DFT results

- O6 Sc2 Sr1 Ti1 (P4/mmm, No. 123): DFT-HSE06 cell volume (Z = 1) 123.9 Å³, volume per atom 12.39 Å³
- rhodium diarsenide (RhAs2) (P2_1/c, No. 14): DFT (LDA) unit-cell volume 202.8 Å³, number of formula units Z 4
- Al2 Co2 Y1 (I4/mmm, No. 139): DFT-r2SCAN cell volume 158.2 Å³, number of formula units Z 2, volume per atom 15.82 Å³
- K1 La1 O6 Sn2 (Imm2, No. 44): DFT-PBEsol unit cell volume (20 atoms) 266.1 Å³, volume per atom 13.30 Å³
- Sc3Se4 (R-3m): DFT-r2SCAN unit cell volume (hexagonal axes, 21 atoms) 496.4 Å³, volume per atom 23.64 Å³
- Hg1 Ni3 O8 Sb1 (R-3m, No. 166): r²SCAN+U conventional cell volume (hexagonal axes, Z = 3) 556.5 Å³, volume per atom 14.27 Å³
- Al1 As3 Ga1 In1 (Cm, No. 8): PET-MAD-S 1.6 (machine-learned potential) cell volume V 294.9 Å³, number of formula units Z 2, volume per atom 24.58 Å³
- Al14 Mg3 O24 (Cm, No. 8): DFT-HSE06 cell volume V (82 atoms) 766.7 Å³